At the DFT-HSE06 level, CdGa4P4S (R3m) shows a magnetic moment of 0.00 μB per formula unit.
According to r2SCAN+rVV10, K2Pt3Te4 (potassium platinum telluride) (Fmmm, orthorhombic) has a total moment μ_tot of 0.00 μB per formula unit.
At the DFT-r2SCAN level, wurtzite AlN (P63mc) shows a magnetic moment of 0.00 μB/formula unit.
At the DFT-r2SCAN level, MgTiFe4 intermetallic (F-43m, cubic) shows a net moment per formula unit of 7.5 μB.
According to DFT-r2SCAN, MgPt4Ni2Pd2 (Imm2) (remark: another spin order may be lower) has a total magnetic moment of 2.84 μB/formula unit.
At the r2SCAN+rVV10 level, KLiBa2Ag2Po2Te4 (Pmmn, orthorhombic) shows a total spin moment of 0.00 μB/formula unit.
According to DFT-PBE, NiPt6Ge (nickel platinum germanide) (P4/mmm, tetragonal) has a total spin moment of 0.00 μB/formula unit.
According to DFT-r2SCAN, KClO4 (I4_1/a, tetragonal) has a net magnetic moment of 0.00 μB per formula unit.
According to r2SCAN+U, GdNi3O6 (gadolinium nickel oxide) (P2_1/c, monoclinic) has a magnetic moment per formula unit of 10.0 μB.
According to PBE+U, Mg2Ni9O13 (magnesium nickel oxide) (C2/m, monoclinic) has a net moment of 13.99 μB/formula unit.
According to DFT-r2SCAN, La3Ce2PuN6 (lanthanum cerium plutonium nitride) (C2/m, monoclinic) has a magnetic moment of 5.78 μB/formula unit.
According to r2SCAN+rVV10, Bi2Cd3I12 (bismuth cadmium iodide) (P622, hexagonal) has a magnetic moment per formula unit of 0.00 μB.
At the DFT-r2SCAN level, MnIr2 intermetallic (C2/m, monoclinic) shows a total spin moment per formula unit of 0.00 μB.
At the r2SCAN+rVV10 level, Na2LiBiF6 (Pmn21) shows a total spin moment per formula unit of 0.00 μB.
At the DFT-r2SCAN level, Co2B (cobalt boride) (I4/mcm, tetragonal) shows a magnetic moment of 2.69 μB per formula unit.
According to DFT-r2SCAN, Pd3BH (R-3c) has a magnetic moment per formula unit of 0.00 μB.
According to HSEsol, AgHg3Cl3 (silver mercury chloride) (P4/mmm, tetragonal) has a magnetic moment of 0.00 μB per formula unit.
At the DFT-r2SCAN level, YPtAl intermetallic (Pnma, orthorhombic) shows a magnetic moment of 0.00 μB/formula unit.
At the LAK level, Mn2Mo3O8 (manganese molybdenum oxide) (P6_3mc, hexagonal) shows a total spin moment per formula unit of 0.00 μB.
At the r2SCANh level, Ag2CdSiTeSe3 (P1) shows a magnetic moment of 0.00 μB per formula unit.
According to DFT-r2SCAN, PbHg4Zn4Sn3O16 (P2, monoclinic) has a net moment of 0.00 μB/formula unit.
According to DFT-r2SCAN, rock-salt YTe has a magnetic moment of 0.00 μB per formula unit.
At the r2SCAN+U level, RbMnCl3 (rubidium manganese chloride) (Pm-3m, cubic) shows a total spin moment of 0.00 μB per formula unit.
At the vdW-DF3-opt2 level, delta-MoN (P6_3mc, hexagonal) shows a total spin moment of 0.00 μB/formula unit.